First-principles data

Crystal & Space group & Method & Elastic Debye temperature [K] \\
\hline
Ta4WMoAg2 & Amm2 & PBEsol & 257.9 \\
CuAl3P2S2 & P-4m2 & PBEsol & 456.3 \\
Pt3Pd7 & C2/m & PBEsol & 274.3 \\
Ag4Au5Cu & P2/m & r2SCAN & 152.0 \\